DFT results

C<sub>4</sub>H<sub>11</sub>NO<sub>2</sub>Te in Pmn2<sub>1</sub>, at 1.5 GPa / HSE06+BSE / binding energy of the lowest Q = 0 exciton: 1.048 eV / excitation energy of the lowest-lying bright excitonic state: 3.116 eV / refractive index n at 589 nm with electron-hole interaction: 1.927
Ba<sub>6</sub>Lu<sub>2</sub>Mo<sub>3</sub>O<sub>18</sub> in R-3m / HSE06 / calculated band-gap energy: 3.3 eV